Simulation summary

Q: What does GGA-PBEsol give for rhombohedral CsRhTe$_2$ (R$\bar{3}$m)?
A: The unit-cell volume (hexagonal axes) is 358.0 Å³, the number of atoms in the cell is 12 and the volume per atom is 29.83 Å³.

Task: estimate the GFN1-xTB (tight binding) result for trigonal InGa$_2$P$_3$ (P3m1).
Answer: volume of the unit cell (6 atoms) 140.7 Å³ and volume per atom 23.45 Å³

Task: estimate the r²SCAN result for tetragonal Ba$_2$ScO$_3$Cl (P4/nmm).
Answer: unit cell volume 262.6 Å³ and number of atoms in the cell 14

Q: What does LDA give for MgCdTe2 (P-4m2)?
A: The volume of the unit cell is 129.7 Å³, the number of atoms in the cell is 4 and the volume per atom is 32.42 Å³.

Q: What does HSE give for orthorhombic V$_5$Ir (Cmmm)?
A: The unit cell volume is 156.4 Å³ and the number of atoms in the cell is 12.

Q: What does HSE06+D3 give for trigonal GeSe$_2$ (germanium diselenide) (P$\bar{3}$m1)?
A: The unit cell volume (3 atoms) is 64.56 Å³.

Task: estimate the GGA-PBE result for cubic FeCoPt$_2$ (F$\bar{4}$3m).
Answer: volume of the unit cell 226.5 Å³ and number of formula units Z 4

Q: What does r²SCAN give for Sc2GaAl (Pmma)?
A: The volume of the unit cell is 151.2 Å³ and the number of atoms in the cell is 8.

Task: estimate the GGA-PBE result for orthorhombic MgMn$_6$P$_4$ (Amm2).
Answer: volume of the conventional unit cell 270.4 Å³ and number of atoms in the cell 22

Q: What does HSEsol give for cubic Pb$_3$SnTe$_4$ (Pm$\bar{3}$m)?
A: The unit-cell volume (8 atoms) is 262.6 Å³.

Task: estimate the Stillinger-Weber (force field) result for rhombohedral Cd$_3$Zn$_5$Te$_8$ (R3m).
Answer: conventional cell volume (hexagonal axes) 1457 Å³ and number of formula units Z 3

Task: estimate the TM result for trigonal SrHfV$_2$O$_8$ (P$\bar{3}$m1).
Answer: cell volume (12 atoms) 185.9 Å³